Q: What does DFT (r2SCAN) give for the (001) surface plane of orthorhombic HfCoGe in Pnma (7.1 Å film)?
A: The density of states within about 0.2 eV of the Fermi level is 0.617 states/eV per atom.

Q: What does DFT (r2SCAN) give for rock-salt indium(III) phosphide in Fm-3m (+0.8% uniaxial strain along [110])?
A: The density of states within about 0.2 eV of the Fermi level is 0.508 states/eV per atom, the mean Fermi velocity is 6.944 10⁵ m/s, the energy relative to the unstrained cell is 0.500 meV/atom and the uniaxial stress, positive in tension is 0.951 GPa.

Q: What does DFT-PBEsol give for monoclinic Nb2Au in C2/m?
A: The density of states within about 0.2 eV of the Fermi level is 0.904 states/eV per atom, the shear modulus (Hill average) is 56.79 GPa, the Young's modulus (Hill average) is 154.7 GPa, the Poisson's ratio (Hill average) is 0.362, the longitudinal speed of sound in a polycrystal is 4.637 km/s and the transverse speed of sound in a polycrystal is 2.159 km/s.

Task: estimate the r2SCAN+rVV10 result for cubic TiMnIrZn in F-43m.
Answer: density of states within about 0.2 eV of the Fermi level 0.640 states/eV per atom, mean Fermi velocity 3.152 10⁵ m/s, spin polarisation near the Fermi level -21.16 % and largest spin moment on one atom 3.874 μB

Task: estimate the DFT-PBEsol result for the (100) surface plane of tetragonal SrCu2AsSb in P4/nmm (8.8 Å film) (remark: doubtful).
Answer: density of states within about 0.2 eV of the Fermi level 0.479 states/eV per atom

Task: estimate the HISS+SOC result for BaZnCuSi in R3m.
Answer: density of states within about 0.2 eV of the Fermi level 0.535 states/eV per atom and mean Fermi velocity 4.748 10⁵ m/s

Q: What does DFT (LDA) give for a slab model of the (11-20) surface of Ti2GaN (about 9 Å thick (on the ordered crystal's own axes), with Hf for the outermost Ti)?
A: The density of states within about 0.2 eV of the Fermi level is 0.600 states/eV per atom and the largest spin moment on one atom is 0.001 μB.

Task: estimate the DFT (r2SCAN) result for trigonal HfMoS3Te in P3m1.
Answer: density of states within about 0.2 eV of the Fermi level 0.499 states/eV per atom

Q: What does DFT (LDA) give for the (11-20) surface plane of rhombohedral SrCu in R-3m (8.5 Å film) (remark: doubtful)?
A: The density of states within about 0.2 eV of the Fermi level is 0.516 states/eV per atom.

Task: estimate the v2-sregTM result for cubic Mn6PtAl in Pm-3.
Answer: density of states within about 0.2 eV of the Fermi level 1.034 states/eV per atom, spin polarisation near the Fermi level -42.70 % and largest spin moment on one atom 3.446 μB

Q: What does BEEF-vdW give for orthorhombic SrAuGe2 in Cmcm (-1% biaxial strain in the (001) plane)?
A: The density of states within about 0.2 eV of the Fermi level is 0.392 states/eV per atom.

Q: What does hybrid DFT (HSE06) give for the (110) surface plane of tetragonal Ti5TaIn4 in P4/mmm (8.3 Å film)?
A: The density of states within about 0.2 eV of the Fermi level is 0.928 states/eV per atom.

Task: estimate the DFT-PBEsol result for tetragonal LaY2TiO in P4/mmm.
Answer: density of states within about 0.2 eV of the Fermi level 1.180 states/eV per atom, shear modulus (Hill average) 44.06 GPa, Young's modulus (Hill average) 111.3 GPa, elastic constant C11 127.8 GPa, elastic constant C12 69.41 GPa and elastic constant C13 45.00 GPa

Task: estimate the OFR2 result for hexagonal scandium monoselenide in P6_3/mmc.
Answer: density of states within about 0.2 eV of the Fermi level 0.618 states/eV per atom and mean Fermi velocity 3.913 10⁵ m/s

Q: What does hybrid DFT (HSE06) give for orthorhombic VRuRhPt in Pmmm?
A: The density of states within about 0.2 eV of the Fermi level is 0.363 states/eV per atom and the mean Fermi velocity is 6.571 10⁵ m/s.

Task: estimate the DFT (r2SCAN) result for the (100) surface of CeNi2As2 in P4/nmm (8.3 Å film).
Answer: density of states within about 0.2 eV of the Fermi level 1.399 states/eV per atom

Task: estimate the DFT (LDA) result for orthorhombic MnFeIrSn in Pmmm.
Answer: density of states within about 0.2 eV of the Fermi level 0.816 states/eV per atom, mean Fermi velocity 2.624 10⁵ m/s, spin polarisation near the Fermi level 6.82 % and largest spin moment on one atom 2.802 μB

Task: estimate the DFT (LDA) result for Ti2VSi3 in Amm2 (+0.8% biaxial strain in the (100) plane).
Answer: density of states within about 0.2 eV of the Fermi level 0.683 states/eV per atom

Task: estimate the hybrid DFT (HSE06) result for tetragonal TiWCu in I4mm.
Answer: density of states within about 0.2 eV of the Fermi level 0.670 states/eV per atom and mean Fermi velocity 3.697 10⁵ m/s

Q: What does DFT (LDA) give for CuAg3 in Pm-3m (remark: doubtful)?
A: The density of states within about 0.2 eV of the Fermi level is 0.329 states/eV per atom.

Q: What does r2SCAN+SOC give for tetragonal Sn2PbSi in I-42d (-1% uniaxial strain along [110])?
A: The density of states within about 0.2 eV of the Fermi level is 0.052 states/eV per atom.

Q: What does PBEsol+SOC give for orthorhombic HfMnCoPt in Pmmm (on the lattice of VMnCoPt)?
A: The density of states within about 0.2 eV of the Fermi level is 0.811 states/eV per atom, the largest spin moment on one atom is 1.769 μB and the largest orbital moment on one atom, in size is 0.050 μB.

Q: What does hybrid DFT (HSE06) give for the (001) surface plane of monoclinic iron chromium sulfide in C2/m (10.2 Å film)?
A: The density of states within about 0.2 eV of the Fermi level is 0.141 states/eV per atom, the spin polarisation near the Fermi level is -37.20 % and the largest spin moment on one atom is 3.351 μB.

Task: estimate the HISS+SOC result for cubic La6LuScO2 in Fm-3m (+1% biaxial strain in the (001) plane, other dimensions held).
Answer: density of states within about 0.2 eV of the Fermi level 0.665 states/eV per atom, energy relative to the unstrained cell 2.136 meV/atom and mean in-plane stress, positive in tension 1.229 GPa

Q: What does hybrid DFT (HSE06) give for orthorhombic Pd2CoNi4 in Imm2?
A: The density of states within about 0.2 eV of the Fermi level is 0.321 states/eV per atom, the spin polarisation near the Fermi level is -33.60 % and the largest spin moment on one atom is 2.303 μB.

Task: estimate the hybrid DFT (HSE06) result for tetragonal Nb2MoCu in P4/mmm.
Answer: density of states within about 0.2 eV of the Fermi level 0.694 states/eV per atom and mean Fermi velocity 4.121 10⁵ m/s

Q: What does DFT (r2SCAN) give for trigonal HgCuSSe in P3m1?
A: The density of states within about 0.2 eV of the Fermi level is 0.534 states/eV per atom.

Q: What does DFT (LDA) give for the (010) surface plane of monoclinic Pd3Au4Cu in C2/m (10.0 Å film) (remark: doubtful)?
A: The density of states within about 0.2 eV of the Fermi level is 0.431 states/eV per atom.

Task: estimate the MS-PBEl result for tetragonal SrRu2GeP in I4mm.
Answer: density of states within about 0.2 eV of the Fermi level 0.462 states/eV per atom

Task: estimate the WC result for rock-salt tantalum monocarbide (-1.6% biaxial strain in the (001) plane).
Answer: density of states within about 0.2 eV of the Fermi level 0.304 states/eV per atom and mean Fermi velocity 9.796 10⁵ m/s

Task: estimate the HISS+SOC result for tetragonal MoIrZn in P4mm.
Answer: density of states within about 0.2 eV of the Fermi level 0.288 states/eV per atom

Q: What does hybrid DFT (HSE06) give for monoclinic Mg2Cd in C2/c (on the lattice of Mg2Rh)?
A: The density of states within about 0.2 eV of the Fermi level is 0.232 states/eV per atom.